We ran PBEsol on TlSbS₂ [R3̄m, no. 166] and found that its unit cell volume (hexagonal axes) is 296.4 Å³ and its number of formula units Z is 3.
We ran MACE-MPA-0 (machine-learned potential) on ruthenium palladium nickel silicide (Ru₂PdNiSi₄) [Pm, no. 6] and found that its unit cell volume is 109.4 Å³ and its number of atoms in the cell is 8.
We ran MACE-MPA-0+D3(BJ) (machine-learned potential) on Sb2OS2 [Cmc21] (remark: doubtful: it relaxed to a cell whose proportions differ from the given one's by over 8%) and found that its unit cell volume is 424.1 Å³ and its number of formula units Z is 4.
When dysprosium copper oxide (DyCuO₃) [Pnma, no. 62] is calculated with r2SCAN+U+rVV10, the unit cell volume (20 atoms) is 212.6 Å³.
When potassium oxide (K₂O) [Pnma, no. 62] is calculated with PBEsol, the unit cell volume (12 atoms) is 236.2 Å³.
When titanium nickel antimonide (TiNiSb) [F4̄3m, no. 216] is calculated with r²SCAN, the unit cell volume is 207.4 Å³ and the number of atoms in the cell is 12.
We ran r2SCAN+rVV10 on TiSnO4 [P-421m] and found that its unit cell volume (Z = 2) is 134.2 Å³.
We ran HSE06+D3 on magnesium bismuth antimonide (Mg₃BiSb) [R3m, no. 160] and found that its unit cell volume (hexagonal axes) is 810.3 Å³ and its number of formula units Z is 6.
When tantalum zirconium niobium oxide (TaZr₂NbO₈) [P4̄m2, no. 115] is calculated with PBE, the unit cell volume is 133.8 Å³ and the number of formula units Z is 1.
We ran PBEsol on CdZn₃Mg₂Se₄Te₂ [Cm, no. 8] and found that its unit cell volume (24 atoms) is 633.8 Å³.
We ran r²SCAN on ZnCd₃Se₂Te₂ [Cm, no. 8] and found that its unit cell volume is 482.7 Å³ and its number of atoms in the cell is 16.
We ran r2SCAN+U on Co8O2(TeO6)(AsO4)2 [Cmce] and found that its unit cell volume (108 atoms) is 1217 Å³ and its volume per atom is 11.27 Å³.